HgZnS2 (Pmn21) | r²SCAN | powder d_eff: 16.4 pm/V | largest nonlinear optical coefficient d with fundamental and second harmonic polarised in the same direction: 34.7 pm/V | Miller's delta: 0.080 pm/V
Al2Se2S (Imm2) | r²SCAN | powder d_eff: 7.92 pm/V | largest nonlinear optical coefficient d with fundamental and second harmonic polarised in the same direction: 11.1 pm/V | Miller's delta: 0.116 pm/V
N4SrWZn2 (I-42m) | r²SCAN | powder d_eff: 19.3 pm/V | largest nonlinear optical coefficient d with fundamental and second harmonic polarised in the same direction: 26.4 pm/V | Miller's delta: 0.115 pm/V
Au2BaF8 (I-4) | r²SCAN | powder d_eff: 0.60 pm/V | largest nonlinear optical coefficient d with fundamental and second harmonic polarised in the same direction: 0.82 pm/V | Miller's delta: 0.150 pm/V
BeGeAs2 (I-42d) | r²SCAN | powder d_eff: 45.7 pm/V | largest nonlinear optical coefficient d with fundamental and second harmonic polarised in the same direction: 62.4 pm/V | Miller's delta: 0.044 pm/V
PRhS (Pca2_1) | r²SCAN | powder d_eff: 16.0 pm/V | largest nonlinear optical coefficient d with fundamental and second harmonic polarised in the same direction: 26.4 pm/V | Miller's delta: 0.006 pm/V
Bi2S2Te (R3m) | r²SCAN | powder d_eff: 258 pm/V | largest nonlinear optical coefficient d with fundamental and second harmonic polarised in the same direction: 383 pm/V | Miller's delta: 0.094 pm/V
ordered Cd0.5Zn0.5Te0.5Se0.5 (I2_12_12_1) | r²SCAN | powder d_eff: 35.3 pm/V | largest nonlinear optical coefficient d with fundamental and second harmonic polarised in the same direction: 48.3 pm/V | Miller's delta: 0.149 pm/V